PET-MAD-S 1.6 (machine-learned potential) predicts that LiAg$_{2}$SbCl$_{6}$ (R3, #146) has a B<sub>0</sub> of 30 GPa.
r²SCAN+U predicts that MnPbTeO<sub>6</sub> (No. 149) has a separation of the two highest valence bands in the VBM spin channel of 0.37 eV.